Simulation summary

| formula | space group | case | theory | remark | result |
|---|---|---|---|---|---|
| S2 Sr1 Y1 | R-3m | - | DFT-PBEsol | - | calculated density 4.37 g/cc; density of states at the Fermi level 0.34 per eV per atom |
| TiC/(AlN)_11/GaN structure at ε = +0% with In in atomic plane 4 of the channel | - | - | LDA | planes in order from the GaN | areal carrier density 18.2 10¹²/cm²; mean height of the potential barrier 2.25 eV; minimum nitride-plane buckling Δz<sub>min</sub> 0.55 angstrom; depth of the channel electron gas 7.52 angstrom; subband spacing 1.01 eV |
| O28 Rb6 V11 | Cm | - | r2SCAN+U | - | formation energy per atom -2.4 eV atom⁻¹ |
| Al1 Cu1 Pt2 | Fm-3m | - | DFT (r2SCAN) | - | formation energy per atom -0.7 eV atom⁻¹ |
| Fe1 La1 Mn1 S4 | I222 | - | DFT (r2SCAN) | - | formation energy per atom -1.4 eV atom⁻¹ |
| As1 C1 Nb2 V1 | Cmcm | - | DFT (r2SCAN) | - | net magnetic moment μ 0.0 μB per atom |
| Al2 Ga2 Na1 | I4/mmm | - | DFT (r2SCAN) | - | formation energy per atom -0.2 eV atom⁻¹ |
| SnSi3O8 | P-4 | - | DFT (LDA) | doubtful | directional harmonic mean hole mass ⟨1/m<sub>h</sub>*⟩⁻¹ 4.948 mₑ |
| Ca3 Cl3 Sb1 | Pm-3m | - | DFT-PBEsol | - | bulk modulus B<sub>0</sub> 35 GPa |
| Ba4 Hf3 O12 Po1 | R-3 | - | hybrid DFT (HSE06) | - | calculated fundamental gap including spin–orbit effects 3.61 eV; calculated density 8.17 g/cc; energy relative to competing phases 21 meV per atom |
| Ca1 Ni2 P2 Pa1 | P-3m1 | - | DFT (r2SCAN) | - | net magnetic moment μ 0.0 μB per atom |
| SiC: 4H-SiC with 3 C, 1 P and 1 H added, and 1 Si removed, in charge state +1, structure 9a3e96 | - | - | PBEsol | - | energy referenced to the starting point -0.22 eV |
| Ba1 Cd1 Mg1 P2 | P3m1 | - | hybrid DFT (HSE06) | - | net magnetic moment μ 0.0 μB per atom |
| nickeline (NiAs) | P63/mmc | double counting: fixed, kelvin: 600 | PBEsol+DMFT at 600 K with a fixed double counting | - | DMFT magnetic-ion character of the band-edge states (lesser of the two edge values, 0 if there is no gap or a broad band defines it) 0.0 % |
| AgNCO | R3m | on the lattice of NaNCO | DFT-PBEsol | - | directional harmonic mean hole mass ⟨1/m<sub>h</sub>*⟩⁻¹ 1.147 mₑ |
| TaNbW2Ge2Si6 | Pc | 2 + 2 superlattice | DFT (LDA) | doubtful: it includes the strain energy of another functional's geometry | formation energy per atom -0.4 eV atom⁻¹ |